First-principles data

Task: estimate the r2SCAN result for Sc4Ru7Ge6 (Im-3m).
Answer: electrical resistivity due to phonon scattering at 300 K in the direction of highest conductivity (r²SCAN plus any spin-orbit coupling correction) 94.95 μΩ cm